SG4 gives monoclinic Ga3Al2AsN2P2 (Cm, #8) a cell volume (Z = 2) of 324.6 Å³.
r2SCAN gives cubic VMnFeMg (F-43m, #216) (remark: doubtful) a cell volume (Z = 4) of 238.1 Å³.
PBE+D3(BJ) gives monoclinic Bi2Sb4SeTe8 (Cm, #8) a cell volume (30 atoms) of 949.2 Å³ and a volume per atom of 31.64 Å³.
r2SCAN+D3(BJ) predicts that rhombohedral Sc2GeCl2 (R-3m, #166) has a cell volume (hexagonal axes) of 333.8 Å³, a number of formula units Z of 3 and a volume per atom of 22.25 Å³.